Computed values

| Compound | Space group | Case | Functional | Remark | Result |
|---|---|---|---|---|---|
| O3 Pd1 Se1 | P2_1/m, No. 11 | T = 300 K | r2SCAN+rVV10 | - | κ_L ∥ a (within one 100 nm grain) 7.5 W/(m·K); b-axis κ_ph within one 100 nm crystallite 7.5 W/(m·K); intragranular κ_lat along the c axis (grain size 100 nm) 2.2 W/(m·K) |
| Au2 Sc1 Ti1 | Pmm2, No. 25 | 1/1 superlattice | r2SCAN | doubtful | bulk elastic modulus 118 GPa |
| Co2 Pt1 | Cmcm, No. 63 | - | r2SCAN | - | bulk elastic modulus 221 GPa |
| Ag1 Bi1 Ga5 | P4/mmm, No. 123 | - | r2SCAN | - | EFG V_zz (Ag) -1.13 ×10²¹ V/m²; EFG asymmetry parameter η at the Ag site 0.00; EFG V_zz (Bi) 20.1 ×10²¹ V/m²; EFG asymmetry parameter η at the Bi site 0.00; Bi quadrupolar coupling constant C_Q (absolute value) 206 MHz; highest Bi NQR frequency 34.3 MHz |